Calculated properties

DFT (r2SCAN) gives monoclinic Cu2 S4 Tl2 Zr1 (#12) a magnetic moment per formula unit of 0.00 μB.
DFT (r2SCAN) predicts that orthorhombic Ni6 Sb1 Sn1 (#59) has a magnetic moment of 0.00 μB/formula unit.
DFT (r2SCAN) predicts that monoclinic Ga4 Mn1 O8 (#12) (remark: the magnetic order is undecided) has a net moment of 3.00 μB/formula unit.
WC gives rutile vanadium dioxide a total spin moment per formula unit of 0.99 μB.
DFT (PBE) predicts that cubic Fe4 Pd13 Y6 (#229) (remark: another spin order may be lower) has a total magnetic moment per formula unit of 13.25 μB.
r2SCAN+U+rVV10 gives triclinic nickel nitrate (Ni(NO3)2) (#2) a magnetic moment of 0.00 μB/formula unit.
r2SCANh predicts that tetragonal Ag2 Cd1 S4 Si1 (#121) has a net moment per formula unit of 0.00 μB.
DFT (r2SCAN) predicts that orthorhombic As1 S1 Tm1 (#62) (remark: 4f moments left out) has a total spin moment of 0.00 μB/formula unit.